Simulation summary

Crystal & Space group & Case & Theory & Remark & Highest zone-center phonon frequency [cm-1] \\
\hline
Ba2Au2SnAs & P-6m2 & - & PBEsol & without LO-TO splitting & 170 \\
MgRuGa & Pmmm, orthorhombic & - & vdW-DF-C09 & without LO-TO splitting & 341 \\
BaSrCaFeO$_6$ & F$\bar{4}$3m, cubic & - & PBEsol & without LO-TO splitting & 726 \\
NiIr$_2$Se$_4$ & C2/m, monoclinic & - & SevenNet-l3i5 (machine-learned potential) & without LO-TO splitting & 220 \\
HfSnTe4 & P3m1 & - & r2SCAN+D3(BJ) & without LO-TO splitting & 198 \\
TiSi3O8 & C2/m & - & r²SCAN & without LO-TO splitting & 912 \\
KSrBi & F$\bar{4}$3m, cubic & - & vdW-DF2 & without LO-TO splitting & 117 \\
SnPb3STeSe2 & Pmm2 & +2% uniaxial strain along [100] & PBEsol & without LO-TO splitting & 177 \\